PBEsol+SOC predicts that half-Heusler MgNiBi has an electron phonon coupling lambda of 0.27, a three lowest branches share of lambda of 44 %, a superconducting temperature of 0.00 K, a superconducting temperature anisotropic of 0.00 K, a Sommerfeld coefficient with phonon enhancement of 4.2 mJ/(K² mol of formula units) and a states of both spins at Fermi level of 0.47 per eV per atom.
r2SCAN with HSE06's shift gives Hf0.8Y0.11Mg0.09O1.855 glass (remark: a learned potential made the glass) a calculated Tauc gap of 5.555 eV and a refractive index at 633 nm of 2.033.
r2SCAN predicts that Sc2CuSi2 (scandium copper silicide) (P4/mbm) has a volume of 16.6 Å³ per atom.
r2SCAN+rVV10 predicts that BiInSe3 (bismuth indium selenide) (P3) (non-spin-polarized) has a density of 6.50 g/cm³ and a cohesive energy of 3.20 eV/atom.
r2SCAN predicts that La3Co2B2N3 (I4/mmm) has a bulk modulus of 161 GPa.
r2SCAN+rVV10 gives Na2CuAuBr6 (sodium copper gold bromide) (P1) a nearest neighbours (Cu–Br) of 2.33 Å, a nearest neighbours (Au–Br) of 2.49 Å and a nearest neighbours (Na–Br) of 2.84 Å.
HSE06, on the structure from r2SCAN+rVV10 predicts that Sr2La2O5 (Cmce) has an electronic permittivity in HSE06 of 4.01.
r2SCAN+SOC gives ε-silver vanadium oxide (C2/m) (remark: The undoped crystal's own electrons and holes change the coefficient by 10 μV/K or more up to 10¹⁸ per cm³ at 600 K and up to 10²⁰ at 900 K, and the second set's often at heavier doping and lower temperature too. Those values, of which some even have their sign reversed, hang on the gap, and on giving electrons and holes the same relaxation time. r2SCAN usually makes a gap too narrow. HSE06 gives these bands a gap of 1.87 eV) a undoped Seebeck coefficient (best conducting, 600 K) of -449 μV/K, a undoped Seebeck coefficient (best conducting, 900 K) of -364 μV/K, a undoped Seebeck coefficient (second, 600 K) of 668 μV/K, a undoped Seebeck coefficient (second, 900 K) of 481 μV/K, a undoped Seebeck coefficient (third, 600 K) of -545 μV/K and a undoped Seebeck coefficient (third, 900 K) of -316 μV/K.
r2SCAN+rVV10 gives Sr2RhP (strontium rhodium phosphide) (R3m) a mean Bader charge (Sr) of 0.95 e, a mean Bader charge (Rh) of -0.88 e and a mean Bader charge (P) of -1.02 e.
r2SCAN gives the Mg-Al compound MgAl4 (I4/mmm) a shear modulus of 36 GPa and a Young's modulus of 93 GPa.
r2SCAN gives the Y-Ru-Al compound Y2Ru2Al (Immm) a shear modulus of 34 GPa and a Young's modulus of 92 GPa.
HSE06+SOC predicts that CaCuScSeS2 (Cmcm) has a undoped conductivity over relaxation time (900 K) of 0.00026 ×10¹⁸ per Ω m s.
r2SCAN+rVV10 gives YInS2 (R3m) a nearest neighbours (Y–S) of 2.72 Å and a nearest neighbours (In–S) of 3.11 Å.
r2SCAN predicts that the Ca-Au-Sn compound Ca2Au6Sn (P-3m1) has a states at the Fermi level per eV per atom of its element (Ca 3d) of 0.26, a states at the Fermi level per eV per atom of its element (Au 5d) of 0.062, a states at the Fermi level per eV per atom of its element (Sn 5s) of 0.11 and a states at the Fermi level per eV per atom of its element (Sn 5p) of 0.43.
r2SCAN+rVV10 predicts that Tl2USnTe4 (thallium uranium tin telluride) (P2/m) has a nearest neighbours (U–Te) of 3.03 Å, a nearest neighbours (Sn–Te) of 3.15 Å and a nearest neighbours (Tl–Te) of 3.38 Å.
r2SCAN+rVV10 with HSE06 band edges gives a strontium monovacancy (V(Sr)) in Sr3Si2As4 (C2/c) (Wyckoff site 4e at 0, 0.06, 0.25, growth conditions giving the lowest defect formation energy) (remark: further charges may be stable) a formation energy with Fermi level at valence band top (charge +2) of 3.24 eV, a formation energy with Fermi level at valence band top (charge +1) of 2.68 eV, a formation energy with Fermi level at valence band top (charge 0) of 2.84 eV and a formation energy with Fermi level at valence band top (charge -2) of 3.44 eV.